DFT results

| Crystal | Symmetry | System | Functional | Result | expt. |
|---|---|---|---|---|---|
| tetragonal Ti2NbN3 | #139 | - | DFT (LDA) | enthalpy of formation -1.87 eV per atom | - |
| Y6NiCu5Si6 | P-62m | - | DFT-PBEsol | net spin moment 0.00 Bohr magnetons per atom | - |
| gamma′-Fe3PdN | - | transition: Curie | PBE force theorem | Curie-Weiss temperature Θ_CW from force-theorem exchange parameters 1308 K; width of the magnon spectrum from force-theorem calculations 351 meV; spin-wave stiffness D from the magnetic force theorem 175 meV Å² | - |
| monoclinic ordered Ac2Te2.5Se0.5 | #11 | - | r2SCAN+rVV10 | theoretical density 7.36 g cm⁻³; formation energy with respect to competing phases 25 meV/atom; cohesive energy per atom 5.03 eV per atom | - |
| cubic Zr3Pd4As4 | #215 | - | r2SCAN, of the electrons alone, at long wavelengths | birefringence Δn 0.000; refractive index n 4.240 | - |
| trigonal KBaCrF6 | #156 | - | r2SCAN+U | volume per atom 14.1 Å^3/atom | - |
| InP (indium monophosphide) | - | - | PET-MAD-S 1.6 (machine-learned potential) | lattice thermal conductivity (κ_xx + κ_yy + κ_zz)/3 at room temperature 71.31 W m-1 K-1; lattice thermal conductivity (κ_xx + κ_yy + κ_zz)/3 at room temperature with one isotope per element 72.00 W m-1 K-1 | thermal conductivity 0.68 W/(cm K), or 68 W/(m K) (300 K, n-type) |
| orthorhombic Sr2CaSnSe4 | #65 | - | r2SCAN+rVV10 | volume per atom 28.6 Å^3/atom | - |